Simulation summary

Calculations on thortveitite-type Y2Si2O7 with r2SCAN yield a Fröhlich polaron binding energy Ep (hole) of 400 meV and a large-polaron binding energy for electrons of 163 meV.
With r2SCAN, we obtain for NiPdSi2 (space group P21/m) a ρ_calc of 6.86 g/cm3, a formation energy ΔEcp relative to the most competing phases of 38 meV/atom, a cohesive energy of 4.99 eV per atom and a total density of states (TDOS) at EF of 0.32 per eV per atom.
With r2SCAN with HSE06 band edges, we obtain for Ba vacancy in Ba2TiSnO6 (space group Fm-3m) a number of unpaired electrons (q = +2) of 0.00, a number of unpaired electrons (q = -1) of 1 and a number of unpaired electrons (q = -2) of 0.00.
With r2SCAN+SOC, we obtain for CeNaON (space group R-3m, rhombohedral) a VB spin splitting of 0.00 meV, an α (VB spin splitting) of 0.00 eV Å, a conduction-electron spin splitting of 0.00 meV and a spin-splitting coefficient α for conduction electrons of 0.00 eV Å.
Calculations on a dilute Al solute in La3Ni3Zn (space group Cmcm) with r2SCAN (remark: it replaces Zn) yield an enthalpy of solution at saturation of 0.13 eV and a misfit volume ΔV of 2.8 Å³ per solute atom.
With r2SCAN, we obtain for Cu3CaGe4O12 (space group Im-3, cubic) a B/G ratio of 1.68, a longitudinal elastic wave velocity (vl) of 8.18 km/s, a transverse sound velocity of 4.71 km/s, a mean sound speed of 5.23 km/s, a Debye temperature TD of 738 K and a minimum lattice thermal conductivity of 2.2 W/mK.
Calculations on largely disordered Lu in contact with ZrO2, with 7 interfacial O atoms per nm² with r2SCAN with HSE06 band edges (remark: a learned potential made the glass; doubtful) yield a Schottky barrier height for holes of 4.422 eV.
With HSE06+SOC, we obtain for Bi8Te9 (space group R-3m, rhombohedral) a Seebeck coefficient S (undoped, DOS scattering, 600 K) of -44 μV/K and a Seebeck coefficient S (undoped, DOS scattering, 900 K) of -50 μV/K.
Calculations on olivine NiLiPO4 with LDA yield a formation energy per atom of -2.12 eV per atom.
With PET-OMat-S (machine-learned potential), we obtain for Ag3AsS4 (space group Pmn21) (+2% biaxial strain in the (100) plane) a strain energy of 4.080 meV/atom and an average in-plane stress (σxx + σyy)/2 (tensile > 0) of 1.397 GPa.
Calculations on Ni7AsP2 (space group I4/mmm, tetragonal) with r2SCAN yield an arsenic electric field gradient (Vzz) of 0.43 ×10²¹ V/m², an asymmetry parameter of the electric field gradient at As of 0.00, a magnitude of the As quadrupole coupling constant of 3.20 MHz, a highest pure quadrupole resonance frequency of arsenic of 1.60 MHz, a phosphorus electric field gradient (Vzz) of 1.17 ×10²¹ V/m² and an asymmetry parameter of the electric field gradient at P of 0.00.
With r2SCAN+rVV10 with HSE06 band edges, we obtain for Co2MnGe(110) on an AlP(110) substrate (remark: this method failed a lab check: a barrier's change between two metals on one substrate) a Schottky barrier height for electrons of 0.297 eV and a Schottky barrier height for holes of 1.97 eV.
Calculations on 3R-GaCuO2 with GW (G₀W₀@r2SCAN) yield a quasiparticle residue at the top of the valence band of 0.69 and a QP renormalization factor Z_CBM of 0.76.
Calculations on Bi4Mg2CaSr (space group I4mm, tetragonal) with r2SCAN+rVV10 yield a partial DOS of Sr 4d states at EF per eV and Sr atom of 0.29, a partial DOS of Ca 3d states at EF per eV and Ca atom of 0.28, a partial DOS of Bi 6s states at EF per eV and Bi atom of 0.010 and a partial DOS of Bi 6p states at EF per eV and Bi atom of 0.28.
Calculations on Ga5WTi6 (space group C2/m, monoclinic) with r2SCAN yield an absorptive part of the interband relative permittivity at 0.5 eV of 65, an absorptive part of the interband relative permittivity at 0.75 eV of 45, an absorptive part of the interband relative permittivity at 1 eV of 33, an absorptive part of the interband relative permittivity at 1.25 eV of 29, an absorptive part of the interband relative permittivity at 1.5 eV of 26 and an absorptive part of the interband relative permittivity at 2 eV of 24.
With r2SCAN, we obtain for Sn7Nb10 (space group P-31m, trigonal) (at the lattice parameters of Nb10Pb7) a DOS within ~0.4 eV of EF of 0.584 states/eV per atom, a GH of 46.51 GPa, a polycrystalline Young's modulus (Hill) of 118.8 GPa, a C11 of 176.4 GPa, a C12 of 80.04 GPa and a C13 of 57.04 GPa.
Calculations on GdKFr2Cl6 (space group Fm-3m, cubic) with HSE06 yield a calculated Eg^dir of 6.35 eV and a calculated fundamental gap including spin–orbit effects of 6.21 eV.
Calculations on GaZnNb (space group P4/nmm, tetragonal) with r2SCAN yield an absorptive part of the interband relative permittivity at 3 eV of 19 and an absorptive part of the interband relative permittivity at 5 eV of 13.
Calculations on a La_Sr center in Sr3TeS2 (space group Immm, orthorhombic) (Wyckoff 4i, x = 0, y = 0, z = 0.32, growth conditions giving the defect its lowest formation energy) with r2SCAN+rVV10 with HSE06 band edges yield a formation energy for EF in the middle of the band gap of -0.52 eV.
Calculations on C13H21NO4S (space group C2, monoclinic) with r2SCAN+rVV10 yield an energy spacing of the two uppermost valence bands of 0.00 eV.
With r2SCAN+rVV10, we obtain for ordered In0.5Al0.5Sb (space group P-4m2, tetragonal) a first-neighbor distance r(Al–Sb) of 2.68 angstrom and a first-neighbor distance r(In–Sb) of 2.81 angstrom.
With r2SCAN, we obtain for Rh3Ho2Ge (space group R-3m, rhombohedral) a K0 of 153 GPa.
Calculations on Ir2CeB2C (space group I4/mmm, tetragonal) with r2SCAN yield an asymmetry parameter of the electric field gradient at B of 0.00.
Calculations on Cl on O's site in BaCl2·H2O (space group Pnma) with r2SCAN with HSE06 band edges yield a (+/-) defect level above the top of the valence band of 2.75 eV and a (+/-) defect level below the bottom of the conduction band of 3.87 eV.